crystal; symmetry; system; theory; remark; result
corundum (aluminium oxide); -; Ti_Al–Si_Al; HSE06 hybrid DFT; -; "transition level above valence band (-1/-2) 7.28 eV; transition level below conduction band (-1/-2) 0.83 eV; transition level above valence band (-2/-3) 8.04 eV; transition level below conduction band (-2/-3) 0.07 eV; transition level above valence band (-3/-4) 8.06 eV; transition level below conduction band (-3/-4) 0.05 eV"
Ag2HgSnTe2S2; C2; V_Sn; HSE06 hybrid DFT; -; "transition level above valence band (+2/+1) 0.63 eV; transition level below conduction band (+2/+1) 0.02 eV; transition level above valence band (+1/0) 0.65 eV; transition level below conduction band (+1/0) 0.00 eV"
scheelite-type calcium tungsten oxide; -; W_Ca; HSE06 hybrid DFT; -; "transition level above valence band (+4/+3) 1.42 eV; transition level below conduction band (+4/+3) 4.27 eV; transition level above valence band (+3/+2) 2.81 eV; transition level below conduction band (+3/+2) 2.88 eV; transition level above valence band (+2/+1) 4.10 eV; transition level below conduction band (+2/+1) 1.59 eV"
ordered In0.875Ga0.125P; F-43m; Mg_In, on the 24g position, fractional coordinates 0.0, 0.25, 0.25; r2SCAN+rVV10 with HSE06 band edges; -; "transition level above valence band (0/-1) 0.05 eV; transition level below conduction band (0/-1) 1.36 eV"
InSb2S4Cl; C2/m; Sn_In; HSE06 hybrid DFT; -; "transition level above valence band (+1/-1) 1.55 eV; transition level below conduction band (+1/-1) 0.65 eV"
yttrium-oxygen glass (40 at.% Y and 60 at.% O); -; H_i, ⟨…⟩ over sites; HSE06 hybrid DFT; "this method failed its lab check; a learned potential made the glass"; "transition level above valence band (+1/0) 4.72 eV; transition level below conduction band (+1/0) 0.47 eV; transition level above valence band (0/-1) 2.22 eV; transition level below conduction band (0/-1) 2.98 eV; transition level above valence band (+1/-1) 3.47 eV; transition level below conduction band (+1/-1) 1.72 eV"
dibarium silicide; Pnma; P_Si; r2SCAN with HSE06 band edges; further charges may be stable; "transition level above valence band (+1/0) 0.30 eV; transition level below conduction band (+1/0) 0.00 eV"
Ca5MgTe6; C2/m; I_Te, atomic position 4i: 0.26, 0, 0.74; HSE06 hybrid DFT; -; "transition level above valence band (+1/0) 2.35 eV; transition level below conduction band (+1/0) 0.03 eV"